Computed values

| formula | space group | case | theory | remark | result |
|---|---|---|---|---|---|
| monoclinic hafnium dioxide | - | Sr_Hf-Sn_Hf pair | PBE0 | - | metastable transition level ε(−1/−2) measured from the VBM 1.70 eV |
| monoclinic zirconium oxide | - | Fᵢ-Mg_Zr pair | HSE | Mg_Zr–F_i(-1) can rearrange into a lower defect; Mg_Zr–F_i can rearrange into a lower defect | metastable transition level ε(−1/−2) measured from the VBM 2.33 eV; metastable transition level ε(−1/−2) measured down from the CBM 2.88 eV |
| α-quartz GeO2 | P3121 | F on O's site next to Y on Ge's site | HSE | - | metastable transition level ε(−1/−2) measured from the VBM 4.53 eV; metastable transition level ε(−1/−2) measured down from the CBM 0.94 eV |